Computed values

[BEEF-vdW] CeSi2 (cerium disilicide) (space group I41/amd, tetragonal): unit cell volume (12 atoms) = 239.8 Å³, volume per atom = 19.98 Å³
[r2SCAN+rVV10] Bi2O5Te (space group Cmce, orthorhombic): unit cell volume (Z = 16) = 2061 Å³